## Ag3CuY4Te8 (P-4, #81)
PET-OMat-S+D3(BJ) (machine-learned potential) results
remark: without LO-TO splitting
highest phonon wavenumber at q = 0 (without LO–TO splitting): 198 cm⁻¹

## Cu2SnSe2S (Cmc2_1, #36)
DFT-r2SCAN results
remark: without LO-TO splitting
highest phonon wavenumber at q = 0 (without LO–TO splitting): 286 cm⁻¹

## CsRbZnS (F-43m, #216)
DFT-PBEsol results
remark: without LO-TO splitting
highest phonon wavenumber at q = 0 (without LO–TO splitting): 112 cm⁻¹

## Be3Mn4Si3O12Se (P-43n, #218)
r2SCAN+U results
remark: without LO-TO splitting
highest phonon wavenumber at q = 0 (without LO–TO splitting): 1018 cm⁻¹

## Cd2ZnSe3 (Imm2, #44)
r2SCAN+rVV10 results
remark: without LO-TO splitting
highest phonon wavenumber at q = 0 (without LO–TO splitting): 215 cm⁻¹

## NaScBi2O6 (R3, #146)
MACE-MPA-0 (machine-learned potential) results
remark: without LO-TO splitting
highest phonon wavenumber at q = 0 (without LO–TO splitting): 528 cm⁻¹

## MnGaAlO4 (Cmcm)
r2SCAN+U results
remark: without LO-TO splitting
highest phonon wavenumber at q = 0 (without LO–TO splitting): 800 cm⁻¹

## MnIn3O6 (R-3, #148)
r2SCAN+U results
remark: without LO-TO splitting
highest phonon wavenumber at q = 0 (without LO–TO splitting): 624 cm⁻¹

## RbHS (Cmcm), at 4.5 GPa
DFT-PBEsol results
remark: without LO-TO splitting
highest phonon wavenumber at q = 0 (without LO–TO splitting): 2567 cm⁻¹

## NiSbO2 (C222_1, #20), uniaxial strain ε = +2% along [100]
DFT-r2SCAN results
remark: without LO-TO splitting
highest phonon wavenumber at q = 0 (without LO–TO splitting): 569 cm⁻¹

## Y2LuGaN (P4/mmm, #123)
PET-MAD-S 1.6 (machine-learned potential) results
remark: without LO-TO splitting
highest phonon wavenumber at q = 0 (without LO–TO splitting): 414 cm⁻¹

## CaHfN2 (I-42d)
DFT-PBEsol results
remark: without LO-TO splitting
highest phonon wavenumber at q = 0 (without LO–TO splitting): 763 cm⁻¹

## MgHg3S4 (P-4m2)
DFT-PBEsol results
remark: without LO-TO splitting
highest phonon wavenumber at q = 0 (without LO–TO splitting): 344 cm⁻¹

## Mg2AgInSe4 (I-42m, #121), under biaxial strain of +0.75% in the (100) plane
DFT-r2SCAN results
remark: without LO-TO splitting
highest phonon wavenumber at q = 0 (without LO–TO splitting): 278 cm⁻¹

## Ba6Te5S (C2/m, #12)
r2SCAN+rVV10 results
remark: without LO-TO splitting
highest phonon wavenumber at q = 0 (without LO–TO splitting): 149 cm⁻¹

## diamond cubic Si (Fd-3m)
DFT-r2SCAN results
remark: without LO-TO splitting
highest phonon wavenumber at q = 0 (without LO–TO splitting): 518 cm⁻¹
experiment: highest zone-centre phonon = 520 cm⁻¹ (Raman scattering)